Calculated properties

At the DD-RSH-CAM level, Te incorporated on the As sublattice in Ru$_{3}$Ti$_{2}$As$_{2}$ (R3m) (3a (0, 0, 0.74)) (remark: further charges may be stable) shows a (+1/0) defect level above the top of the valence band of 0.57 eV and a donor ionization energy (+1/0) of 0.00 eV.
At the r²SCAN with the coupling to phonons level, Al$_{7}$Li (P4/mmm) shows an electronic heat capacity coefficient calculated with r2SCAN, after any correction for spin-orbit interaction of 10.11 mJ/(mol K²).